When Au3Ga4Sr2Zn in P-4m2 is calculated with DFT-r2SCAN (remark: metallic, and in good metals electrons carry most of the heat), the B/G ratio is 2.94, the longitudinal acoustic velocity is 3.52 km/s, the transverse acoustic velocity is 1.70 km/s, the average sound speed v_avg is 1.91 km/s, the Debye temperature TD is 206 K and the κph,min is 0.51 W/mK.

When CsMnSb in P4/nmm is calculated with r2SCAN+rVV10, the B/G ratio is 1.59, the longitudinal acoustic velocity is 2.82 km/s, the transverse acoustic velocity is 1.65 km/s, the average sound speed v_avg is 1.83 km/s, the Debye temperature TD is 170 K and the κph,min is 0.33 W/mK.

We ran DFT-r2SCAN on KAl9O14 in P21/c and found that its B/G ratio is 1.87, its longitudinal acoustic velocity is 9.35 km/s, its transverse acoustic velocity is 5.23 km/s, its average sound speed v_avg is 5.82 km/s, its Debye temperature TD is 784 K and its κph,min is 2.3 W/mK.

When Ag2BSe4Sr in I222 is calculated with DFT-r2SCAN (remark: metallic, and in good metals electrons carry most of the heat), the B/G ratio is 2.48, the longitudinal acoustic velocity is 3.84 km/s, the transverse acoustic velocity is 1.96 km/s, the average sound speed v_avg is 2.20 km/s, the Debye temperature TD is 232 K and the κph,min is 0.54 W/mK.